Zr5AuZn4 in P4/mmm | r2SCAN meta-GGA | stiffness matrix element C11: 148 GPa | stiffness matrix element C12: 98.9 GPa | stiffness matrix element C13: 108 GPa | stiffness matrix element C33: 148 GPa | stiffness matrix element C44: 67.7 GPa | stiffness matrix element C66: 62.1 GPa
VCl3 in P-1 | r²SCAN+U+rVV10 | stiffness matrix element C24: -0.2 GPa | stiffness matrix element C25: 1.7 GPa | stiffness matrix element C26: -1.7 GPa | stiffness matrix element C34: 0.3 GPa | stiffness matrix element C35: -0.3 GPa | stiffness matrix element C36: -0.7 GPa
Ca₄N₂Te in Cmcm | r2SCAN meta-GGA | stiffness matrix element C44: 42.2 GPa | stiffness matrix element C55: 37.1 GPa | stiffness matrix element C66: 26.7 GPa
La2RhGa2 in C2/m | r2SCAN meta-GGA | stiffness matrix element C11: 94.1 GPa | stiffness matrix element C12: 51.7 GPa | stiffness matrix element C13: 45.4 GPa | stiffness matrix element C22: 80.8 GPa | stiffness matrix element C23: 58.8 GPa | stiffness matrix element C33: 103 GPa